DFT results

Within SevenNet-l3i5+D3(BJ) (machine-learned potential), Sc2SSe2 (#160) is found to have a unit cell volume (hexagonal axes) of 339.7 Å³, a number of formula units Z of 3 and a volume per atom of 22.64 Å³.
Within AM05, NaBi (#123) is found to have a conventional cell volume (Z = 1) of 56.92 Å³.
ScMo(BO3)2 (#148) was studied in HSE06 hybrid DFT, where its volume of the unit cell (hexagonal axes, 30 atoms) equals 300.0 Å³.
ZrTaGe2Si2 (#5) was studied in MACE-MPA-0 (machine-learned potential), where its volume of the conventional unit cell (Z = 2) equals 194.3 Å³.
Within r2SCAN meta-GGA, K4Zr5O12 (#164) is found to have a unit-cell volume of 307.9 Å³, a number of atoms in the cell of 21 and a volume per atom of 14.66 Å³.
Within DFT (PBEsol), Cu2GeAs2 (#122) is found to have a conventional cell volume of 366.1 Å³ and a number of atoms in the cell of 20.
rock-salt RbCl (Fm-3m) was studied in DFT-LDA, where its unit-cell volume (Z = 4) equals 263.0 Å³ and its volume per atom equals 32.87 Å³.
Within HSEsol, BaH2 (#225) is found to have a cell volume (12 atoms) of 245.3 Å³.
BaMgSe2 (#63) was studied in DFT (PBEsol), where its conventional cell volume equals 461.9 Å³ and its number of formula units Z equals 4.
MgGeTi2O6 (#146) was studied in DFT (PBE), where its volume of the conventional unit cell (hexagonal axes, 30 atoms) equals 338.0 Å³.
FeCu4CoAl6 (Amm2) was studied in PET-OMat-S (machine-learned potential), where its conventional cell volume equals 305.4 Å³ and its number of atoms in the cell equals 24.
LaTaNbRu3 (#139) was studied in HSE06 hybrid DFT, where its unit cell volume (Z = 4) equals 427.4 Å³ and its volume per atom equals 17.81 Å³.
Pd3Sn (#166) was studied in MACE-MPA-0 (machine-learned potential), where its conventional cell volume (hexagonal axes) equals 200.4 Å³ and its number of formula units Z equals 3.
Within r2SCAN meta-GGA, Ga3Al2N5 (R3m) is found to have a cell volume (hexagonal axes) of 330.8 Å³ and a number of atoms in the cell of 30.
Ca2La3Al2Si8 (Immm) was studied in DFT (PBE), where its volume of the conventional unit cell (Z = 2) equals 681.9 Å³ and its volume per atom equals 22.73 Å³.
Within revTPSS, TiGe2O6 (C222) is found to have a unit-cell volume of 319.7 Å³, a number of formula units Z of 2 and a volume per atom of 17.76 Å³.